Simulation summary

Calculations on SnSb3(PO4)4 [Pm] with r2SCAN yield a field gradient Vzz (Sn) of -10.8 ×10²¹ V/m² and a field gradient's asymmetry (Sn) of 0.36.

Calculations on CoO6Sc2Sn [R3] with r²SCAN+U yield a field gradient Vzz (Co) of 8.85 ×10²¹ V/m², a field gradient's asymmetry (Co) of 0.00, a quadrupole coupling size (Co) of 89.8 MHz, a highest NQR line (Co) of 19.3 MHz, a field gradient Vzz (Sn) of 2.73 ×10²¹ V/m² and a field gradient's asymmetry (Sn) of 0.00.

With r2SCAN, we obtain for BaGeZn [P6_3/mmc] a field gradient Vzz (Ba) of -5.53 ×10²¹ V/m², a field gradient's asymmetry (Ba) of 0.00, a quadrupole coupling size (Ba) of 31.5 MHz, a highest NQR line (Ba) of 15.8 MHz, a field gradient Vzz (Zn) of 10.6 ×10²¹ V/m² and a field gradient's asymmetry (Zn) of 0.00.

Calculations on ScCuZn [P-62m] with r2SCAN yield a field gradient Vzz (Sc) of -0.97 ×10²¹ V/m², a field gradient's asymmetry (Sc) of 0.66, a quadrupole coupling size (Sc) of 5.18 MHz, a highest NQR line (Sc) of 1.06 MHz, a field gradient Vzz (Zn) of 1.04 ×10²¹ V/m² and a field gradient's asymmetry (Zn) of 0.60.

Calculations on Ag2RhZr [I4/mmm] with r2SCAN yield a field gradient Vzz (Ag) of -2.05 ×10²¹ V/m² and a field gradient's asymmetry (Ag) of 0.00.

Calculations on CH9Cl2N5 [P21/c] with r²SCAN+rVV10 yield a field gradient Vzz (C) of 2.49 ×10²¹ V/m² and a field gradient's asymmetry (C) of 0.31.

With r2SCAN, we obtain for F6Mg2Sr [P-31m] a field gradient Vzz (Sr) of -2.84 ×10²¹ V/m², a field gradient's asymmetry (Sr) of 0.00, a quadrupole coupling size (Sr) of 21.0 MHz, a highest NQR line (Sr) of 3.49 MHz, a field gradient Vzz (Mg) of 0.32 ×10²¹ V/m² and a field gradient's asymmetry (Mg) of 0.00.

Calculations on Pd8ScSn2 [Immm] with r2SCAN yield a field gradient Vzz (Sc) of -0.20 ×10²¹ V/m², a field gradient's asymmetry (Sc) of 0.95, a quadrupole coupling size (Sc) of 1.09 MHz, a highest NQR line (Sc) of 0.210 MHz, a field gradient Vzz (Sn) of 4.30 ×10²¹ V/m² and a field gradient's asymmetry (Sn) of 0.99.